{"compound": "SrTiSi2O7", "space_group": "Cmcm", "system": "at 600 K", "method": "DFT (r2SCAN)", "percentage ratio of third-order to harmonic forces under classical thermal sampling": 19, "four-phonon percentage of the total scattering rate of heat-carrying phonons": 25, "percentage contribution of tunneling to thermal conductivity": 33}